First-principles data

Q: What does DFT-r2SCAN give for Tl$_{2}$Ag$_{3}$(PO$_{4}$)$_{3}$ [C2/c]?
A: The calculated E$_{gap}$ is 0.8 eV.

Q: What does DFT-r2SCAN give for Li$_{4}$Er$_{3}$TmS$_{8}$ [R$\bar{3}$m]?
A: The shortest Tm–S bond length is 2.69 angstrom, the shortest Er–S bond length is 2.70 angstrom and the shortest Li–S bond length is 2.71 angstrom.

Q: What does PET-MAD-S 1.6 (machine-learned potential) give for Li$_{3}$NbTe$_{4}$ [P$\bar{4}$3m]?
A: The heat of formation is -0.8 eV atom⁻¹.

Q: What does r²SCAN+rVV10 give for La$_{4}$CoCl$_{5}$ [C2/m]?
A: The number of 3p electrons per chlorine atom in filled states is 5.4 and the chlorine 3p band centre (filled states only, valence band top at zero) is -6.03 eV.

Q: What does r²SCAN+rVV10 give for C$_{16}$H$_{18}$CuN$_{4}$O$_{12}$ [P$\bar{1}$]?
A: The fully spin-polarised energy range at the top of the valence band is 0.36 eV and the conduction band edge splitting ΔE$_{c}$ between spin channels is 0.00 eV.

Q: What does r²SCAN+rVV10 give for SrSn$_{3}$Se$_{4}$ [Pm$\bar{3}$m]?
A: The net magnetization is 0.0 Bohr magnetons per atom.

Task: estimate the HSE06 + spin-orbit coupling result for conduction-band electrons in Na$_{2}$B$_{2}$O$_{4}$(OH)$_{4}$·6H$_{2}$O [P$\bar{1}$].
Answer: Seebeck coefficient at 900 K and a carrier concentration of 1e+18 cm⁻³ -720 μV K⁻¹, Seebeck coefficient at 900 K and a carrier concentration of 1e+19 cm⁻³ -522 μV K⁻¹, Seebeck coefficient at 900 K and a carrier concentration of 1e+20 cm⁻³ -324 μV K⁻¹ and Seebeck coefficient at 900 K and a carrier concentration of 1e+21 cm⁻³ -132 μV K⁻¹

Q: What does G₀W₀@HSE06 give for Ba$_{3}$GeS$_{5}$ [Pnma] (on the r2SCAN+rVV10 structure)?
A: The calculated E$_{g}$ (direct) is 4.12 eV.
When it is measured, the band gap is 3.0 eV (orthorhombic, single crystal).

Task: estimate the r²SCAN+rVV10 result for Nb$_{2}$Se (001) [C2/m] on a MoTe$_{2}$ (0001) [P6$_{3}$/mmc] substrate.
Answer: shortest film–substrate distance 3.13 angstrom and interfacial dipole energy -0.44 eV

Q: What does DFT-r2SCAN give for a substitutional In impurity at the Ge site in CrRuFeGe [R3m] (1 in 8) (remark: doubtful)?
A: The total spin moment per cell is 0.384 μB and the maximum local spin moment is 2.886 μB.

Q: What does r²SCAN+rVV10 with HSE06 band edges give for Fe on La's site in LaBi3Se6 [P21/m]?
A: The unpaired-spin count for q = 0 is 5, the unpaired-spin count for q = -1 is 4 and the unpaired-spin count for q = -2 is 3.

Task: estimate the DFT-r2SCAN result for K$_{2}$Ba$_{2}$GaBO$_{6}$ [Cm].
Answer: atomic volume 17 Å³ per atom

Q: What does r²SCAN+rVV10 give for a two-dimensional crystal of TiSn$_{2}$S$_{6}$ [R$\bar{3}$] (2 layers) (remark: doubtful: the cells may differ in a second way, such as a distortion that only some of them made, so their differences needn't come from the stated change)?
A: The E$_{vac}$ − E$_{CBM}$ is 6.3 eV.

Task: estimate the r²SCAN with HSE06 band edges result for Mn on Cu's site in delafossite CuAlO2 [R-3m].
Answer: zero-phonon line (ZPL) for hole capture at q = 0 1.99 eV, d$_{FC}$ (hole capture, initial charge state 0) 0.27 eV, mean phonon energy of the q → q + 1 hole-capture transition with q = 0 68 meV and emission peak energy for radiative hole capture in charge state 0 1.73 eV

Task: estimate the DFT-r2SCAN result for W$_{5}$Ge$_{3}$ [I4/mcm].
Answer: reflectivity (450 nm) 54 %, reflectivity (550 nm) 51 %, reflectivity (633 nm) 56 % and reflectivity (650 nm) 56 %

Q: What does DD-RSH-CAM give for a S vacancy in β-gallium(II) sulfide (remark: further charges may be stable)?
A: The ε(0/−1) − E$_{v}$ is 2.08 eV, the E$_{c}$ − ε(0/−1) is 0.61 eV, the ε(−1/−2) − E$_{v}$ is 2.60 eV and the E$_{c}$ − ε(−1/−2) is 0.09 eV.

Task: estimate the DFT-r2SCAN result for LaMnCuC [P4/nmm].
Answer: bulk modulus 94 GPa

Q: What does DFT-r2SCAN give for BaSr$_{6}$Ca$_{2}$ [C2/m]?
A: The average Bader volume per Ba atom is 52.4 Å³, the average Bader volume per Sr atom is 49.3 Å³ and the average Bader volume per Ca atom is 71.7 Å³.

Task: estimate the r²SCAN with HSE06 band edges result for a substitutional B impurity at the C site in antifluorite beryllium carbide (in the growth that favours it most).
Answer: defect formation energy E^f for a mid-gap Fermi level 0.68 eV

Q: What does DFT-r2SCAN give for BaIn$_{2}$HfF$_{8}$ [P2/m]?
A: The a-axis electron effective mass is 0.39 m_e, the effective mass of electrons along the crystallographic b axis is 1.1 m_e and the effective mass of electrons along the ab-plane normal is 1.3 m_e.

Q: What does DFT-r2SCAN give for V4AlC3 MAX phase [P63/mmc] (remark: without LO-TO splitting)?
A: The top zone-centre optical mode is 735 cm^-1.

Q: What does r²SCAN+U give for schafarzikite-type NiSb$_{2}$O$_{4}$ (at 600 K)?
A: The lattice thermal conductivity κ$_{L}$ in the a direction is 1.5 W/m·K, the κ$_{L}$ along b is 1.5 W/m·K and the c-axis phonon thermal conductivity k$_{ph}$ is 1.9 W/m·K.

Q: What does DFT-r2SCAN give for the (100) surface of AgSnF5 [C2/c] (ending in F over F and AgSnF)?
A: The outward relaxation of surface F atoms relative to the slab center is 0.09 angstrom.

Task: estimate the DFT-r2SCAN result for BABF [P$\bar{6}$2c] (at 300 K).
Answer: lattice contribution to the thermal conductivity along a within one grain of size 100 nm 2.7 W/m·K, lattice thermal conductivity along the b axis within a single 100 nm grain 2.7 W/m·K and intragranular κ$_{lat}$ along the c axis (grain size 100 nm) 2.0 W/m·K

Q: What does r²SCAN with HSE06 band edges give for a substitutional S impurity at the O site in bixbyite yttria (remark: further charges may be stable)?
A: The ε(+4/+2) − E$_{v}$ is 0.93 eV, the E$_{c}$ − ε(+4/+2) is 4.72 eV, the ε(+2/0) − E$_{v}$ is 1.67 eV and the E$_{c}$ − ε(+2/0) is 3.98 eV.

Q: What does DFT-r2SCAN give for a (010)-oriented NdP$_{5}$ surface [P2$_{1}$/m] (terminated by half a layer of NdP over P, from the bulk band edges) (remark: 4f levels left out)?
A: The VBM depth below vacuum is 4.5 eV.

Task: estimate the DFT-PBEsol result for LiAgScAlS$_{4}$ [I$\bar{4}$].
Answer: atomic volume 21 Å³ per atom

Q: What does DFT-r2SCAN give for Li$_{3}$Mg$_{8}$Ag [C2/m]?
A: The heat of formation is -0.1 eV atom⁻¹.

Q: What does DFT-r2SCAN give for a (110)-oriented monoclinic Gd$_{2}$MoO$_{6}$ surface (terminated by O over O, O, Mo, 2 O, Gd and O, from the bulk band edges)?
A: The E$_{vac}$ − E$_{CBM}$ is 5.5 eV.

Task: estimate the DFT-PBEsol result for Ba$_{2}$Sr$_{2}$RhAu [P$\bar{4}$m2].
Answer: heat of formation -0.3 eV atom⁻¹

Q: What does DFT-r2SCAN give for Sc2IrGa8 [P4/mmm]?
A: The Drude plasma frequency is 5.14 eV, the Fermi-surface rms average of v$_{F}$ is 7.41 ×10⁵ m/s, the ρλ is 14.5 ×10⁻¹⁶ Ω m², the ħω_p,min is 4.14 eV, the maximum Drude plasma frequency is 5.58 eV and the electrical resistivity times electron mean free path (ρ·λ) for transport along the best axis is 12.7 ×10⁻¹⁶ Ω m².

Q: What does DFT-HSE06 give for a randomly mixed alloy of GaN$_{1-x}$P$_{x}$ (x = 0.077) [F$\bar{4}$3m]?
A: The calculated E$_{gap}$ is 2.1 eV.